According to DFT-r2SCAN, KNaSnF6 in Pna21 has a powder d of 0.02 pm/V, a largest d with pump and harmonic polarised alike of 0.04 pm/V and a Miller ratio of 0.028 pm/V.